Q: What does r2SCAN meta-GGA give for BaAg2Zn3 (P6/mmm, No. 191)?
A: The total magnetic moment per atom is 0.00 μB per atom.

Q: What does r2SCAN meta-GGA give for HfCo2Sn (P42/mmc, No. 131) ((110)-layered antiferromagnetic order) (remark: doubtful)?
A: The total magnetic moment per atom is 0.00 μB per atom.
Experimentally, HfCo2Sn (Heusler, Fm-3m) has a saturation moment per atom of 0.393 μB.

Task: estimate the r2SCAN+U result for Sr2YMn2AlO7 (Ima2, No. 46).
Answer: total magnetic moment per atom 0.00 μB per atom

Q: What does mBEEF give for Pb2CoSbO6 (Fm-3m) (remark: doubtful: the cells may be in different spin or electronic states, so their differences needn't come from the stated change)?
A: The total magnetic moment per atom is 0.40 μB per atom.